First-principles data

[r2SCAN] SrHfO3 (Ima2): cell volume V (Z = 4) = 298.3 Å³
[PET-OMat-S (machine-learned potential)] CsTl3Sn2Cl12 (P-4m2): cell volume V (18 atoms) = 560.9 Å³